Computed values

* orthorhombic perovskite CaHfS3, (1 0 0) face, terminated by 2 S over Ca: DFT-r2SCAN mean in-plane tensile surface stress 0.6 N/m
* intermetallic TiW in P21/m, (0 0 1) face, terminated by Ti3W over 4 W: DFT-r2SCAN mean in-plane tensile surface stress 1.1 N/m
* La4As2O3S6 in Iba2, (0 1 0) face, terminated by a half layer of O over LaS: DFT-r2SCAN mean in-plane tensile surface stress 0.3 N/m
* Bi3AsSe3 in P21/m, (1 0 0) face, terminated by Se over Bi: r2SCAN+rVV10 mean in-plane tensile surface stress 0.4 N/m
* DyRh3B2 in P6/mmm, (0001) surface, ending in half a plane of DyB2 over 3 Rh: DFT-r2SCAN mean in-plane tensile surface stress -2.2 N/m
* intermetallic PrSn2 in Cmmm, (0 0 1) face, terminated by a half layer of Pr2Sn over 3 Sn: DFT-r2SCAN mean in-plane tensile surface stress 0.7 N/m
* Dion–Jacobson CsBiNb2O7, (1 0 0) face, terminated by a half layer of Cs over O: DFT-r2SCAN mean in-plane tensile surface stress -0.1 N/m
* intermetallic NdCuIn in P-62m, (10-10) face, terminated by Nd over Cu: DFT-r2SCAN mean in-plane tensile surface stress 0.8 N/m
* MnP-type NiSi, (1 0 0) face, terminated by Si over 2 Ni: DFT-r2SCAN mean in-plane tensile surface stress 2.3 N/m
* barium bismuth selenide (Ba6BiSe4) in Cmcm, (1 3 0) face, terminated by a half layer of BaBi over Ba: r2SCAN+rVV10 mean in-plane tensile surface stress 0.3 N/m
* HfTi4N4 in I4/m, (101) surface, ending in Ti over N and Ti: DFT-r2SCAN mean in-plane tensile surface stress 0.4 N/m
* europium boride (EuB6) in Pm-3m, (1 1 1) face, terminated by 3 B over Eu: DFT-r2SCAN mean in-plane tensile surface stress 0.8 N/m